crystal; space group; case; method; remark; result
wurtzite ZnTe; P6_3mc, No. 186; +3.6% shear strain between [1-100] and [11-20]; CHGNet 0.3.0 (machine-learned potential); -; "E_strain 0.847 meV atom⁻¹; σ_shear 0.289 GPa"
ordered Si0.5Ge0.5; P-6m2, No. 187; +0.75% biaxial strain in the (10-10) plane; GFN1-xTB (tight binding); -; "E_strain 1.188 meV atom⁻¹; average in-plane normal stress (+ tensile, − compressive) 1.066 GPa"
InBNAs; R3m; +3% shear strain between [1-100] and [0001]; PET-OMat-S (machine-learned potential); -; "E_strain 1.613 meV atom⁻¹; σ_shear 1.175 GPa"
Al4CO4; Cmc21; +2.25% uniaxial strain along [001]; r2SCAN; -; "E_strain 3.255 meV atom⁻¹; applied uniaxial stress (σ > 0 for tension) 3.814 GPa"
Nb-Mn-Ru compound Nb5Mn4Ru; P4/mmm, No. 123; +1% biaxial strain in the (001) plane; PBEsol; -; "E_strain 3.700 meV atom⁻¹; average in-plane normal stress (+ tensile, − compressive) 4.530 GPa"
LaCu2InO4 (lanthanum copper indium oxide); P-3m1, No. 164; +3% biaxial strain in the (0001) plane; r2SCAN; -; "E_strain 13.42 meV atom⁻¹; average in-plane normal stress (+ tensile, − compressive) 4.337 GPa"
AgMg2GaO4; I-42m; +2.25% shear strain between [001] and [100]; LDA; -; "E_strain 1.022 meV atom⁻¹; σ_shear 1.159 GPa"
C13H11Br2N2Sb; Cm, No. 8; +2% biaxial strain in the (001) plane; PET-MAD-S 1.6 (machine-learned potential); -; "E_strain 0.329 meV atom⁻¹; average in-plane normal stress (+ tensile, − compressive) 0.198 GPa"
BiSrAsO6; P312, No. 149; -2.4% biaxial strain in the (0001) plane; PET-OMAD-S (machine-learned potential); -; "E_strain 13.86 meV atom⁻¹; average in-plane normal stress (+ tensile, − compressive) -6.596 GPa"
Ir4AgCu; Amm2; +1.2% uniaxial strain along [010]; MACE-MPA-0 (machine-learned potential); -; "E_strain 1.121 meV atom⁻¹; applied uniaxial stress (σ > 0 for tension) 1.954 GPa"
hexagonal close-packed Ti; -; +3% shear strain between [11-20] and [1-100]; MEAM (force field); -; "E_strain 2.220 meV atom⁻¹; σ_shear 1.350 GPa"
SnPb4S4Se; R-3m, No. 166; -1% biaxial strain in the (0001) plane; r2SCAN; -; "E_strain 1.388 meV atom⁻¹; average in-plane normal stress (+ tensile, − compressive) -0.837 GPa"
Cr3Si; Pm-3n; -3% biaxial strain in the (111) plane, other dimensions held; r2SCAN; doubtful; E_strain 43.65 meV atom⁻¹
GaBAs2; P3m1, No. 156; +2.4% biaxial strain in the (0001) plane; TM; -; "E_strain 12.45 meV atom⁻¹; average in-plane normal stress (+ tensile, − compressive) 4.727 GPa"
Mg3Cu2Zn2P4; P-3m1; -2.4% uniaxial strain along [11-20], other dimensions held; PET-MAD-S 1.6 (machine-learned potential); -; "E_strain 5.255 meV atom⁻¹; applied uniaxial stress (σ > 0 for tension) -4.472 GPa"
Ga3InPSb3; P3m1, No. 156; -3% uniaxial strain along [1-100]; HSE06; -; "E_strain 6.515 meV atom⁻¹; applied uniaxial stress (σ > 0 for tension) -2.528 GPa"